Simulation summary

According to r2SCAN+rVV10, Cs3Ag2CaCl9 (P-3m1) has a permittivity at 633 nm (ε1) of 1.3 and a permittivity at 633 nm (ε2) of 2.2.